DFT results

- Hg₂CdSTe₂ (Cm, #8), on the lattice of Hg2ZnSTe2: HSE06 theoretical Eg (direct) 0.512 eV
- C₁₄H₁₀Ga₂Cl₄O₄ (P1̄, #2): HSE06+D3(BJ) theoretical Eg (direct) 4.153 eV
- GaB₃N₃P (P3m1, #156): r2SCAN+rVV10 theoretical Eg (direct) 0.926 eV
- ordered Ge₀.₇₅Si₀.₂₅ (P3m1, #156), -1% biaxial strain in the (0001) plane: GW (G0W0@HSE06) theoretical Eg (direct) 1.147 eV